Simulation summary

compound, symmetry, method, result
Mg2LiNaCl6, "R3, rhombohedral", r2SCAN, "unit cell volume (hexagonal axes, 30 atoms) 634.5 Å³"
PtCo, "Pm-3m, cubic", LAK, unit cell volume (2 atoms) 28.99 Å³